DFT results

Compound; Space group; Theory; Remark; Total spin moment per formula unit [μB]
RbHgNiF6; F-43m; r2SCAN+U; -; 1.00
U4Si2C3; P4/mmm; GGA-PBE; -; 0.00
Na2Pd2In; P-3m1; r2SCAN+rVV10; -; 0.00
VPt3; Pm-3m; DFT-LDA; -; 1.25
Co2Al5; P63/mmc; RPBE; -; 0.00
LaSc2Zr; P4/mmm; r²SCAN; -; 0.00
ZrAs2; Pnma; r2SCAN+rVV10; -; 0.00
WPO4; Amm2; r²SCAN; -; 0.00
Ta2NbVS8; Pmm2; DFT-LDA; "doubtful; another spin order may be lower"; 0.91
CrP2Se6; R3; r²SCAN; -; 2.00
A15 V3Al; -; HSE; other calculations of this phase find no net moment; 2.05
V2BeH6; Immm; r²SCAN; -; 0.00
Ta4GeTe; P4/nmm; r2SCAN+rVV10; -; 0.00
KV2Cl6; P-31m; HSE; another spin order may be lower; 5.00
BiMnPtO5; P-1; PBE+U; another spin order may be lower; 3.03
TiMnH4; P4/mmm; r²SCAN; -; 0.00
BaBeSb2; P4/nmm; r2SCAN+rVV10; -; 0.00
Fe2Ge3; P-4c2; vdW-DF2; -; 0.00
epsilon-TiO; -; GGA-PBEsol; -; 0.00
Cs4TiO4; P-421c; r2SCAN+U; -; 0.00
Ce2NBi; P4/nmm; GGA-PBEsol; -; 1.59
RbFe2AuCl8; P-1; r2SCAN+U+rVV10; -; 0.00
NaNH2; Ama2; r2SCAN+rVV10; -; 0.00
CsSb2; C2/m; r2SCAN+rVV10; -; 0.00